* LaRhPd4 (Cmmm): r2SCAN meta-GGA calculated band gap 0.00 eV
* NiNb2O6 (Pbcn): HSE06+D3 (remark: D3 may have made this false) formation energy -2.47 eV per atom
* LaScSe3 (Pnma): r2SCAN+rVV10 mean phonon frequency (La) 95 cm-1, mean phonon frequency (Sc) 205 cm-1, mean phonon frequency (Se) 138 cm-1
* C8H11N3O4 (P21): r2SCAN+rVV10 elastic constant (C44) 6.8 GPa, elastic constant (C55) 4.2 GPa, elastic constant (C66) 31.3 GPa, elastic constant (C15) 0.7 GPa, elastic constant (C25) 1.8 GPa, elastic constant (C35) -1.4 GPa